* aluminum vanadium oxide AlVO3 in No. 148: r2SCAN+U, with HSE06's ε∞ maximum phonon frequency ω_max at Γ (with NAC) 825 1/cm, Pekar factor 1/ε∞ − 1/ε_0 0.174
* sodium iron phosphate (NaFePO4) in No. 14: r2SCAN+U, with HSE06's ε∞ maximum phonon frequency ω_max at Γ (with NAC) 1146 1/cm, Pekar factor 1/ε∞ − 1/ε_0 0.253
* strontium nickel oxide SrNi4O8 in No. 166: r2SCAN+U, with HSE06's ε∞ maximum phonon frequency ω_max at Γ (with NAC) 673 1/cm, birefringence in the static limit 1.25